The Se_i defect in Zn4TeSe3 in P-43m, No. 215 (under the most favorable growth conditions for the defect) was studied in r2SCAN+rVV10 with HSE06 band edges, where its E_form (E_F at midgap) equals 2.38 eV.
Within r2SCAN+rVV10, P213 CoSi(100) on R-3m Bi2Te2Se(0001) is found to have a shortest film–substrate distance of 2.52 Å.
Within r2SCAN with HSE06 band edges, interstitial Li in Hf2(CN2)N2 in P-3m1 (in equilibrium with the phases into which the crystal would decompose) (remark: further charges may be stable) is found to have an E_form (E_F at midgap) of 1.56 eV.
RbPa(PO4)2 in P-3 was studied in DFT (r2SCAN), where its EFG tensor eigenvalue V_zz for Rb equals 5.24 ×10²¹ V/m², its quadrupole asymmetry parameter for rubidium equals 0.00, its magnitude of the Rb quadrupole coupling constant equals 16.9 MHz, its highest NQR transition frequency for Rb equals 8.46 MHz, its EFG tensor eigenvalue V_zz for Pa equals -19.1 ×10²¹ V/m² and its quadrupole asymmetry parameter for protactinium equals 0.00.